Simulation summary

r2SCAN+rVV10 run on BiK2PYb2 (P4mm, #99) finished: me* in the ab plane = 0.95 m_e, electron effective mass along [001] = 0.68 m_e
r2SCAN run on LaO9V3 (C2221, #20) finished: me* along a = 4.4 m_e, me* along b = 5.2 m_e, electron effective mass along [001] = 7.0 m_e
r2SCAN+U run on TlSn2VF8 (P-1) finished: me* (5° from c*) = 4.8 m_e, electron mass 8° off the [1−10] direction = 46 m_e, electron mass 9° off the [110] direction = 49 m_e
r2SCAN+rVV10 run on Cl6KPdZn (C2, #5) finished: me* along b = 5.7 m_e, effective mass of electrons normal to the (100) plane = 38 m_e
r2SCAN run on Ca2Li2O13Si5 (P-1, #2) finished: electron effective mass along a direction 12° from [100] = 0.51 m_e, conduction-band effective mass 14° off the ac-plane normal = 0.54 m_e, me* (7° from c*) = 0.57 m_e
r2SCAN+U run on FeO8V3 (Cm, #8) finished: me* along b = 24 m_e, electron mass 13° off the [101] direction = 30 m_e
r2SCAN+rVV10 run on alpha-zirconium nitride iodide finished: me* along b = 0.31 m_e, me* along a = 0.32 m_e
r2SCAN+rVV10 run on C8H5FO4 (P21/m, #11) finished: electron effective mass at 7° from the normal to the bc plane = 2.5 m_e, me* along b = 3.1 m_e, electron m* at 7° relative to the c axis = 3.4 m_e